DFT results

[optB88-vdW] Zn₃La [P6₃/mmc, #194]: unit-cell volume (8 atoms) = 170.9 Å³, volume per atom = 21.37 Å³
[HSE06+D3(BJ)] CdVI₄ [C2/m, #12]: unit-cell volume = 387.1 Å³, number of formula units Z = 2
[HSE06] ZrHf₅O₃ [P31m, #157]: unit-cell volume = 138.9 Å³, number of formula units Z = 1
[SevenNet-l3i5 (machine-learned potential)] Ni₃CoMn [Cm, #8]: unit-cell volume (Z = 2) = 106.8 Å³, volume per atom = 10.68 Å³
[PBEsol] Sn3C2Ge [P3m1]: unit-cell volume (6 atoms) = 117.1 Å³
[r²SCAN] SrAg2Al [R3m]: unit-cell volume (hexagonal axes, 12 atoms) = 304.5 Å³, volume per atom = 25.37 Å³
[LDA] Ti2NbGa [Fm-3m]: unit-cell volume = 246.9 Å³, number of formula units Z = 4
[AM05] Mn₂Ta Laves phase: unit-cell volume (12 atoms) = 151.6 Å³
[r²SCAN] Ba₄CaCu₂O₉C [Amm2, #38]: unit-cell volume = 544.0 Å³, number of atoms in the cell = 34, volume per atom = 16.00 Å³
[PET-OMAD-S (machine-learned potential)] SnSiO₄ [I4₁/a, #88]: unit-cell volume = 234.3 Å³, number of formula units Z = 4
[r²SCAN] CoMnAs [P4/nmm, #129]: unit-cell volume (6 atoms) = 82.86 Å³
[r²SCAN] Sn₅Ge₄Si [I4̄, #82]: unit-cell volume = 569.2 Å³, number of formula units Z = 2